At the r2SCAN+rVV10 level, amorphous Al-doped SiO<sub>2</sub> (12 cation % Al) (remark: a learned potential made the glass; the cells have voids; this method failed its lab check; its conductivities tend to be low) shows an Allen-Feldman thermal conductivity at room temperature of 0.939 W/m·K and a thermal diffusivity at room temperature of 0.551 mm²/s. At the r2SCAN+rVV10 level, a-HZO (Zr:Hf = 54:46) (remark: a learned potential made the glass; this method failed its lab check; its conductivities tend to be low) shows an Allen-Feldman thermal conductivity at room temperature of 0.879 W/m·K and a thermal diffusivity at room temperature of 0.354 mm²/s. According to r2SCAN+rVV10, a-Hf-Al-Zr-O (cation ratio Hf:Al:Zr = 53:25:22) (remark: a learned potential made the glass; this method failed its lab check; its conductivities tend to be low) has an Allen-Feldman thermal conductivity at room temperature of 0.896 W/m·K and a thermal diffusivity at room temperature of 0.353 mm²/s. According to r2SCAN+rVV10, a-Si<sub>0.577</sub>N<sub>0.423</sub>:H (48 at.% H, mass density 2.353 g cm⁻³) (remark: a learned potential made the glass; the glass is under strong stress; this method failed its lab check; its conductivities tend to be low) has an Allen-Feldman thermal conductivity at room temperature of 0.884 W/m·K and a thermal diffusivity at room temperature of 0.420 mm²/s. According to r2SCAN+rVV10, amorphous germanium-antimony-selenium-sulfur (11 at.% Ge, 31 at.% Sb, 25 at.% Se and 33 at.% S) (remark: a learned potential made the glass; this method failed its lab check; its conductivities tend to be low) has an Allen-Feldman thermal conductivity at room temperature of 0.165 W/m·K and a thermal diffusivity at room temperature of 0.124 mm²/s. According to r2SCAN+rVV10, amorphous Al58Hf27Si15 oxynitride with 50% N (remark: a learned potential made the glass; this method failed its lab check; its conductivities tend to be low) has an Allen-Feldman thermal conductivity at room temperature of 0.878 W/m·K and a thermal diffusivity at room temperature of 0.379 mm²/s. According to r2SCAN+rVV10, amorphous Sr/Mg-doped SiO<sub>2</sub> (14 cation % Sr and 9 cation % Mg) (remark: a learned potential made the glass; this method failed its lab check; its conductivities tend to be low) has an Allen-Feldman thermal conductivity at room temperature of 0.817 W/m·K and a thermal diffusivity at room temperature of 0.455 mm²/s. At the r2SCAN+rVV10 level, amorphous Ge44Te56 (remark: a learned potential made the glass; this method failed its lab check; its conductivities tend to be low) shows an Allen-Feldman thermal conductivity at room temperature of 0.155 W/m·K and a thermal diffusivity at room temperature of 0.121 mm²/s. According to r2SCAN+rVV10, a-Ti-La-O (cation ratio Ti:La = 75:25) (remark: a learned potential made the glass; this method failed its lab check; its conductivities tend to be low) has an Allen-Feldman thermal conductivity at room temperature of 0.959 W/m·K and a thermal diffusivity at room temperature of 0.387 mm²/s. According to r2SCAN+rVV10, amorphous Si92Mg8 oxynitride with 17% N (remark: a learned potential made the glass; this method failed its lab check; its conductivities tend to be low) has an Allen-Feldman thermal conductivity at room temperature of 0.971 W/m·K and a thermal diffusivity at room temperature of 0.537 mm²/s. According to r2SCAN+rVV10, amorphous indium-germanium-tellurium-selenium (11 at.% In, 44 at.% Ge, 18 at.% Te and 27 at.% Se) (remark: a learned potential made the glass; this method failed its lab check; its conductivities tend to be low) has an Allen-Feldman thermal conductivity at room temperature of 0.194 W/m·K and a thermal diffusivity at room temperature of 0.136 mm²/s. According to r2SCAN+rVV10, amorphous germanium-antimony-tellurium-selenium (8 at.% Ge, 27 at.% Sb, 8 at.% Te and 57 at.% Se) (remark: a learned potential made the glass; this method failed its lab check; its conductivities tend to be low) has an Allen-Feldman thermal conductivity at room temperature of 0.149 W/m·K and a thermal diffusivity at room temperature of 0.117 mm²/s.